r2SCAN run on orthorhombic GeRuO4 in Cmmm, No. 65 finished: unit cell volume = 120.2 Å³, number of formula units Z = 2, volume per atom = 10.02 Å³
PBEsol run on rhombohedral Sr2STe in R-3m, No. 166 finished: unit cell volume (hexagonal axes) = 373.8 Å³, number of formula units Z = 3
HSEsol run on Ta4WCr in P4/mmm finished: conventional cell volume = 97.34 Å³, number of formula units Z = 1
PBEsol run on Mg2PbF6 in P-31m finished: volume of the unit cell = 124.9 Å³, number of formula units Z = 1, volume per atom = 13.88 Å³
r2SCAN+rVV10 run on Er4PdTe3 in Cmmm finished: volume of the unit cell (16 atoms) = 434.2 Å³, volume per atom = 27.14 Å³
r2SCAN+rVV10 run on beta-molybdenum diboride in R-3m, No. 166 finished: cell volume V (hexagonal axes) = 163.6 Å³, number of formula units Z = 6
MS0 run on tetragonal CoPd2Ni in P4/mmm, No. 123 (remark: doubtful: the cell isn't fully relaxed) finished: volume of the conventional unit cell = 51.78 Å³, number of formula units Z = 1
r2SCAN run on monoclinic Rh2SnAs in P2_1/c, No. 14 finished: volume of the unit cell (Z = 4) = 269.9 Å³, volume per atom = 16.87 Å³
r2SCAN run on ZrFe3Ge2 in P21/m finished: unit cell volume (12 atoms) = 177.0 Å³, volume per atom = 14.75 Å³
r2SCAN run on orthorhombic LaCo2NiCu2 in Cccm, No. 66 finished: cell volume V (Z = 4) = 357.1 Å³, volume per atom = 14.88 Å³
HSE06 run on Sr3Fe2O4F2 in I4/mmm finished: conventional cell volume = 310.2 Å³, number of atoms in the cell = 22, volume per atom = 14.10 Å³
r2SCAN+rVV10 run on monoclinic TaZnCd2In3 in C2/m, No. 12 finished: volume of the conventional unit cell = 299.4 Å³, number of atoms in the cell = 14
r2SCANh run on Li2MnWO6 in R3 finished: volume of the conventional unit cell (hexagonal axes) = 280.2 Å³, number of formula units Z = 3
r2SCAN run on NaVO2(OH)2 in Pc finished: conventional cell volume = 161.3 Å³, number of atoms in the cell = 16
r2SCAN run on Ti3Ir2Si3 in P-62m finished: cell volume V (8 atoms) = 121.8 Å³, volume per atom = 15.22 Å³
r2SCAN+rVV10 run on TlSnF3 in P1 finished: cell volume (10 atoms) = 188.4 Å³
r2SCANh run on tetragonal Ga5Si2As5 in P-42_1c, No. 114 finished: conventional cell volume = 552.5 Å³, number of formula units Z = 2
PBEsol run on monoclinic Sb2SeTe2 in C2/m, No. 12 finished: volume of the unit cell (Z = 4) = 595.6 Å³
r2SCAN run on trigonal In8P3Sb5 in P3m1, No. 156 finished: unit cell volume = 504.7 Å³, number of formula units Z = 1, volume per atom = 31.54 Å³
HSE06 run on cubic pyrochlore calcium pyrotantalate finished: volume of the unit cell = 1135 Å³, number of atoms in the cell = 88
HSE06 run on monoclinic cadmium metaborate in C2/c, No. 15 finished: unit-cell volume (Z = 4) = 303.2 Å³, volume per atom = 10.83 Å³
SevenNet-0 (machine-learned potential) run on ceria (CeO2) finished: cell volume V = 163.2 Å³, number of atoms in the cell = 12
r2SCAN run on orthorhombic sodium magnesium fluoride in Pnma, No. 62 finished: cell volume V = 222.4 Å³, number of atoms in the cell = 20
PET-OMat-S+D3(BJ) (machine-learned potential) run on I8BrCl3 in P1 finished: unit cell volume (12 atoms) = 452.6 Å³